Computed values

r2SCAN predicts that YMgRh4Al2 (P4/mmm) has a formation energy of -0.90 eV per atom.
r2SCAN + SOC predicts that free holes in zirconium molybdate (C2/m) has a S (900 K, doping 1e+18 cm⁻³) of 830 uV/K, a S (900 K, doping 1e+19 cm⁻³) of 632 uV/K, a S (900 K, doping 1e+20 cm⁻³) of 434 uV/K and a S (900 K, doping 1e+21 cm⁻³) of 240 uV/K.
r2SCAN+rVV10 predicts that Ca8Bi5P (I-4) has an electric field gradient V_zz at P of 2.13 ×10²¹ V/m² and an EFG asymmetry (P) of 0.00.
r2SCAN gives CaLaCuAl (F-43m) a C_abs/V of a small sphere in water (400–700 nm) of 23 μm²/μm³ and a C_abs/V of a small sphere in water (700–1350 nm) of 7.5 μm²/μm³.
PET-MAD-S 1.6 (machine-learned potential) predicts that Ag4Cd (Immm) (remark: without LO-TO splitting) has a maximum zone-center phonon frequency (no LO-TO splitting) of 142 1/cm.
optB88-vdW predicts that the In(Ge) defect in CaCo2SiGe (I4mm) (20% In doping) has a mean density of states in a window of roughly ±0.4 eV centred on E_F of 0.528 states/eV per atom.
r2SCAN predicts that Ta3Ir4Zn (P4/mmm) has an average Bader charge of Ta of 1.40 e, an average Bader charge of Ir of -1.18 e and an average Bader charge of Zn of 0.53 e.
HSE06 predicts that Zn(Al)-Ca(Al) in sapphire (alumina) has a binding energy E_b for Ca(Al)^{0} + Zn(Al)^{0} ⇌ (Ca(Al)-Zn(Al))^{0} (energy cost of separating the pair) of 0.77 eV, a binding energy E_b for Ca(Al)^{1-} + Zn(Al)^{0} ⇌ (Ca(Al)-Zn(Al))^{1-} (energy cost of separating the pair) of 0.45 eV and a binding energy E_b for Ca(Al)^{1-} + Zn(Al)^{1-} ⇌ (Ca(Al)-Zn(Al))^{2-} (energy cost of separating the pair) of -0.44 eV.
PBEsol predicts that Cd substituting for Al (next to 2 As and 2 P) in Ga2Al2PAs3 (Amm2) (1 in 8) has an energy of substitution of 1.50 eV.
r2SCAN gives O3-NaVS2 (R-3m) a computed energy gap E_g in the insulating spin channel of 1.56 eV.
r2SCAN gives Pd7Pt2 (P-31m) a product of resistivity and electron mean free path along the least favourable axis of 6.17 ×10⁻¹⁶ Ω m² and a spin polarization P of the electric current of -1 %.
r2SCAN gives Sr3Sn4Bi (I4/mcm) a mean Bader basin volume V_Bader of Sr of 21.1 Å3, a mean Bader basin volume V_Bader of Sn of 37.3 Å3 and a mean Bader basin volume V_Bader of Bi of 48.2 Å3.
PBEsol gives MgZn5Te6 (P3m1) a lowest ω_opt(Γ) (< 0 if imaginary) of 22.49 1/cm.
r2SCAN+rVV10 predicts that Hf2S(0001) [P63/mmc]/Te(10-10) [P3121] (remark: this method failed a lab check: work of separation) has a work of separation of 3.37 J/m^2.
HSE12s predicts that IrCu2Al (F-43m) has a lowest ω_opt(Γ) (< 0 if imaginary) of 144.4 1/cm.
rev-vdW-DF2 gives La2PoI2 (P-3m1) a density of 6.24 g cm⁻³, a decomposition energy ΔE_d (compound minus competing phases) of 27 meV atom⁻¹ and an electronic DOS g(E_F) of 0.61 per eV per atom.